Simulation summary

N2 O2 Pt1 (No. 166), (0001) in-plane biaxial strain of +3% by LAK → computed direct band gap 2.424 eV